Computed values

[r²SCAN+U] CaMnO3 (Pnma): Néel temperature = 48 K, T_MFA = 71 K, Curie-Weiss temperature θ_CW = -93 K, magnon bandwidth = 16 meV, maximum magnon velocity v_max = 5.7 km/s, smallest spin wave velocity = 4.6 km/s [experimental value: Néel temperature 123 K (perovskite)]
[r²SCAN+rVV10] CrAsS3 (Pnma): Néel temperature = 92 K, T_MFA = 215 K, Curie-Weiss temperature θ_CW = -69 K, magnon bandwidth = 47 meV, maximum magnon velocity v_max = 11 km/s, smallest spin wave velocity = 5.1 km/s
[r2SCAN meta-GGA] Li₄GeIrO₆ (C2): Néel temperature = 37 K, T_MFA = 53 K, Curie-Weiss temperature θ_CW = 38 K, magnon bandwidth = 49 meV, maximum magnon velocity v_max = 6.4 km/s, smallest spin wave velocity = 2.4 km/s
[r²SCAN+U] FeF3 (Pm-3m): Néel temperature = 459 K, T_MFA = 656 K, Curie-Weiss temperature θ_CW = -719 K, magnon bandwidth = 68 meV, maximum magnon velocity v_max = 23 km/s [experimental value: FeF3 (rhombohedral, R-3c): Néel temperature 363.12 K (Mössbauer spectroscopy), Curie-Weiss temperature -600 K (approximate)]
[r²SCAN+U+rVV10] Fe₂TlCsCl₆ (C2/c): Néel temperature = 7.0 K, T_MFA = 29 K, Curie-Weiss temperature θ_CW = -31 K
[r2SCAN meta-GGA] Mn₂Cu₁₀Sb₄S₁₃ (I4̄2m): Néel temperature = 88 K, T_MFA = 145 K, Curie-Weiss temperature θ_CW = -143 K, magnon bandwidth = 15 meV, maximum magnon velocity v_max = 8.7 km/s, smallest spin wave velocity = 5.8 km/s
[r²SCAN+U] MoLaO₄ (P4/nbm): Néel temperature = 11 K, T_MFA = 19 K, Curie-Weiss temperature θ_CW = -32 K, magnon bandwidth = 12 meV, maximum magnon velocity v_max = 5.3 km/s, smallest spin wave velocity = 1.5 km/s
[r²SCAN+U] CsCoInF6 (Imma): Néel temperature = 8.8 K, T_MFA = 30 K, Curie-Weiss temperature θ_CW = -29 K, magnon bandwidth = 5.1 meV, maximum magnon velocity v_max = 2.8 km/s, smallest spin wave velocity = 0.66 km/s
[r2SCAN meta-GGA] GaWCo₂ (P4/mmm) (remark: The state that began with all its spins parallel has lost its moments, and lies 71 meV per spin above this order in r2SCAN, which is far less than parallel spins do in the model. So its spins don't follow the model, and none of these values can be relied on): Néel temperature = 371 K, T_MFA = 609 K, Curie-Weiss temperature θ_CW = -852 K, magnon bandwidth = 356 meV
[r2SCAN meta-GGA] VKP₂S₇ (C2): Néel temperature = 5.4 K, T_MFA = 9.8 K, Curie-Weiss temperature θ_CW = -13 K, magnon bandwidth = 3.3 meV, maximum magnon velocity v_max = 2.1 km/s, smallest spin wave velocity = 0.73 km/s
[r2SCAN meta-GGA] Cr₃ScMg₂Se₈ (R3̄m): Néel temperature = 91 K, T_MFA = 181 K, Curie-Weiss temperature θ_CW = 162 K, magnon bandwidth = 52 meV, maximum magnon velocity v_max = 2.4 km/s, smallest spin wave velocity = 1.5 km/s
[r²SCAN+U+rVV10] Cu₂Rb₃Cl₇ (Ccce): Néel temperature = 46 K, T_MFA = 308 K, Curie-Weiss temperature θ_CW = -276 K, magnon bandwidth = 127 meV, maximum magnon velocity v_max = 39 km/s
[r2SCAN meta-GGA] RhCr (C2/m): Néel temperature = 875 K, T_MFA = 1520 K, Curie-Weiss temperature θ_CW = -1860 K, magnon bandwidth = 411 meV, maximum magnon velocity v_max = 120 km/s
[r²SCAN+U] MgMnSiO5 (P-1): Néel temperature = 23 K, T_MFA = 55 K, Curie-Weiss temperature θ_CW = -22 K
[r²SCAN+U] FeCuAsO₆ (C2/c): Néel temperature = 28 K, T_MFA = 49 K, Curie-Weiss temperature θ_CW = -37 K, magnon bandwidth = 28 meV, maximum magnon velocity v_max = 4.1 km/s, smallest spin wave velocity = 1.1 km/s
[r²SCAN+U+rVV10] CoN₂H₆Cl₂ (C2/m): Néel temperature = 12 K, T_MFA = 17 K, Curie-Weiss temperature θ_CW = -1.9 K, magnon bandwidth = 5.0 meV, maximum magnon velocity v_max = 0.99 km/s
[r2SCAN meta-GGA] PtBaGeO₆ (P312): Néel temperature = 69 K, T_MFA = 93 K, Curie-Weiss temperature θ_CW = 66 K, magnon bandwidth = 34 meV, maximum magnon velocity v_max = 5.1 km/s, smallest spin wave velocity = 3.1 km/s
[r²SCAN+U] VGa₂CaO₆ (C2/c): Néel temperature = 1.6 K, T_MFA = 2.7 K, Curie-Weiss temperature θ_CW = -0.15 K, magnon bandwidth = 2.1 meV, maximum magnon velocity v_max = 0.47 km/s, smallest spin wave velocity = 0.26 km/s
[r2SCAN meta-GGA] InY₃ (I4/mmm) (remark: With all its spins parallel, the crystal lies 12 meV per spin above this order in r2SCAN, which is far less than in the model. So its spins don't follow the model, and none of these values can be relied on): Néel temperature = 206 K, T_MFA = 252 K, Curie-Weiss temperature θ_CW = -20 K, magnon bandwidth = 152 meV, maximum magnon velocity v_max = 45 km/s
[r²SCAN+U] CoNiP₂O₇ (C2): Néel temperature = 9.5 K, T_MFA = 16 K, Curie-Weiss temperature θ_CW = -14 K, magnon bandwidth = 5.2 meV, maximum magnon velocity v_max = 1.6 km/s, smallest spin wave velocity = 0.38 km/s